Simulation summary

V4Bi2GaAlO16 [P1] / DFT-r2SCAN / unit cell volume 277.1 Å³ / number of formula units Z 1 / volume per atom 11.54 Å³
Sn2SSe [P4/nmm] / DFT-PBEsol / unit cell volume 198.5 Å³ / number of formula units Z 2
In3NSb2 [P3m1] / DFT-HSE06 / unit cell volume (Z = 1) 167.6 Å³
Zn4Ba2Si3GeO14 [Pm] / DFT-PBEsol / unit cell volume 342.6 Å³ / number of formula units Z 1 / volume per atom 14.28 Å³
CuAg2Pt3 [P-3m1] / PET-MAD-S 1.6 (machine-learned potential) / unit cell volume 91.72 Å³ / number of atoms in the cell 6
NaVOBr3Cl [P1] / r²SCAN+rVV10 / unit cell volume 162.4 Å³ / number of atoms in the cell 7 / volume per atom 23.20 Å³
CuV3N [Pm-3m] / DFT (LDA) / unit cell volume (Z = 1) 55.95 Å³ / volume per atom 11.19 Å³
Pb2Zn2Ba3Si2 [Cm] / DFT-r2SCAN / unit cell volume (18 atoms) 549.3 Å³ / volume per atom 30.52 Å³